Simulation summary

When Ge2TiZrO6 (space group P4/mmm) is calculated with PBEsol, the volume of the unit cell is 124.4 Å³, the number of atoms in the cell is 10 and the volume per atom is 12.44 Å³.
We ran PBEsol on Sn$_5$Si$_2$C (space group P3m1) and found that its volume of the unit cell is 206.4 Å³, its number of atoms in the cell is 8 and its volume per atom is 25.79 Å³.
We ran r2SCAN on Nb (space group Fd$\bar{3}$m) and found that its volume of the unit cell is 449.8 Å³ and its number of atoms in the cell is 24.
We ran r2SCAN on Na$_6$Tl$_3$In (space group P2$_1$/m) and found that its volume of the unit cell is 557.4 Å³ and its number of atoms in the cell is 20.
When YNi4Be (space group P-6m2) is calculated with r2SCAN+rVV10, the volume of the unit cell is 76.08 Å³ and the number of formula units Z is 1.
We ran PET-OMat-S (machine-learned potential) on In$_3$Ga$_2$P$_5$ (space group R3m) and found that its volume of the unit cell (hexagonal axes) is 726.1 Å³, its number of formula units Z is 3 and its volume per atom is 24.20 Å³.
We ran rSCAN on CuSiSb$_2$ (space group P4/mmm) and found that its volume of the unit cell is 80.32 Å³ and its number of formula units Z is 1.
We ran PET-OMat-S (machine-learned potential) on SiGe$_2$N$_4$ (space group I$\bar{4}$2d) and found that its volume of the unit cell is 307.6 Å³ and its number of formula units Z is 4.
When TiPtNiZn (space group F222) is calculated with optPBE-vdW, the volume of the unit cell (Z = 4) is 224.6 Å³.
When CrB-type CaSi (space group Cmcm) is calculated with r2SCAN, the volume of the unit cell (8 atoms) is 189.6 Å³.
When Pb2MgCrO6 (space group I4/m) is calculated with HSE06, the volume of the unit cell is 232.0 Å³, the number of atoms in the cell is 20 and the volume per atom is 11.60 Å³.
When ordered InAs$_{0.5}$Sb$_{0.5}$ (space group P$\bar{4}$m2) is calculated with r2SCAN, the volume of the unit cell is 127.3 Å³ and the number of atoms in the cell is 4.
When Ba$_2$AgAuTe$_2$F$_2$ (space group P$\bar{4}$m2) is calculated with PBEsol, the volume of the unit cell (Z = 1) is 188.3 Å³.
We ran MACE-MPA-0 (machine-learned potential) on Ba3Bi2O7 (space group I4/mmm) and found that its volume of the unit cell is 441.6 Å³ and its number of formula units Z is 2.
When Hf3TiIr4 (space group Imm2) is calculated with r2SCAN, the volume of the unit cell is 268.1 Å³ and the number of formula units Z is 2.
When Zn7HgSe7Te (space group P3m1) is calculated with r2SCAN, the volume of the unit cell is 388.0 Å³ and the number of formula units Z is 1.
When Pd is calculated with LDA, the volume of the unit cell is 56.86 Å³ and the number of atoms in the cell is 4.
When CdMg5O6 (space group Cm) is calculated with PBE, the volume of the unit cell is 313.5 Å³, the number of atoms in the cell is 24 and the volume per atom is 13.06 Å³.
We ran r2SCAN+rVV10 on Cu$_2$HfI$_6$ (space group P$\bar{1}$) and found that its volume of the unit cell (Z = 2) is 622.4 Å³.
When ordered Sr$_{0.875}$Ca$_{0.125}$Al$_2$Si$_2$O$_8$ (space group P$\bar{3}$) is calculated with r2SCAN, the volume of the unit cell (104 atoms) is 1412 Å³.
We ran r2SCAN+rVV10 on NaTl4O2Br (space group C2/c) and found that its volume of the unit cell is 787.8 Å³ and its number of formula units Z is 4.
When CrNbO$_5$ (space group Pnma) is calculated with r2SCAN+U+rVV10, the volume of the unit cell (Z = 4) is 454.2 Å³ and the volume per atom is 16.22 Å³.
When SiS$_2$ (space group Pna2$_1$) is calculated with r2SCAN, the volume of the unit cell (Z = 4) is 265.8 Å³ and the volume per atom is 22.15 Å³.
When Sr$_2$GeO$_2$Te$_2$ (space group C2/m) is calculated with r2SCAN, the volume of the unit cell is 326.5 Å³ and the number of atoms in the cell is 14.